Simulation summary

r2SCAN+rVV10 gives SiCCl4F4 (P-43m) a magnetization M of 0.00 μB per atom.
r²SCAN gives ordered Rb$_{0.5}$Na$_{0.5}$I (R-3m) a magnetization M of 0.00 μB per atom.
r²SCAN gives CsAc$_2$CuTeSe$_3$ (Cmcm) a magnetization M of 0.00 μB per atom.
GGA-PBE predicts that Os$_4$Pt$_5$Pb (Cmmm) has a magnetization M of 0.00 μB per atom.
r2SCAN+rVV10 gives Bi(IO3)3 (R-3) a magnetization M of 0.00 μB per atom.
r²SCAN gives SrPt3In2 (P6mm) a magnetization M of 0.00 μB per atom.
r²SCAN predicts that BaIn$_2$Po$_4$ (Cccm) has a magnetization M of 0.00 μB per atom.
r2SCAN+rVV10 gives RbSb$_3$Se$_5$ (Pnma) a magnetization M of 0.00 μB per atom.
r²SCAN gives Ag$_2$PdCl$_6$ (P312) a magnetization M of 0.00 μB per atom.
r²SCAN predicts that Ba$_2$CuScO$_4$ (P4/mmm) has a magnetization M of 0.00 μB per atom.
r2SCAN+U predicts that AcFeO$_2$ (R-3m) has a magnetization M of 0.00 μB per atom.
r²SCAN gives Gd(CN2)F (Cmcm) a magnetization M of 0.00 μB per atom.